Computed values

Compound & Symmetry & Theory & Result \\
\hline
TiAuAl intermetallic & P6$_3$/mmc & PET-OMat-S (machine-learned potential) & unit cell volume (Z = 2) 98.81 Å³ \\
Sc$_2$Ti$_3$Ge$_4$ (scandium titanium germanide) & P2$_1$/c & DFT-r2SCAN & volume of the conventional unit cell 311.2 Å³; number of atoms in the cell 18 \\